{"compound": "ordered YMg0.5Zn1.5Au2", "space_group": "P-4m2, #115", "method": "r²SCAN", "atomic volume [Å^3/atom]": 19.7}
{"compound": "Hf4N", "space_group": "Cmce, #64", "system": "at 10 gigapascals", "method": "PBEsol", "atomic volume [Å^3/atom]": 16.8}